Simulation summary

r2SCAN gives Sc2Ni2In (I41/amd) a unit-cell volume of 348.0 Å³ and a number of formula units Z of 4. PBE predicts that monoclinic LiYO2 has a unit-cell volume (Z = 4) of 210.8 Å³ and a volume per atom of 13.18 Å³. PBEsol gives the zirconium arsenide Zr5As4 (P63/mcm, hexagonal) a unit-cell volume (Z = 2) of 329.8 Å³ and a volume per atom of 18.32 Å³. SevenNet-0 (machine-learned potential) predicts that Mn (Im-3m) (remark: not the ground state) has a unit-cell volume of 22.05 Å³, a number of atoms in the cell of 2 and a volume per atom of 11.03 Å³. PET-OMAD-S (machine-learned potential) gives B5P3As2 (R3m) a unit-cell volume (hexagonal axes) of 371.1 Å³ and a number of formula units Z of 3. r2SCAN+rVV10 predicts that the potassium mercury phosphide KHgP (P63/mmc, hexagonal) has a unit-cell volume of 161.6 Å³, a number of formula units Z of 2 and a volume per atom of 26.94 Å³. r2SCAN predicts that the Fe-Co-Pd-Ni compound Fe2CoPd2Ni (P4mm, tetragonal) has a unit-cell volume (Z = 1) of 76.37 Å³. PET-OMat-S (machine-learned potential) gives the yttrium gold selenide YAuSe2 (R-3m, rhombohedral) a unit-cell volume (hexagonal axes) of 373.4 Å³ and a number of formula units Z of 3.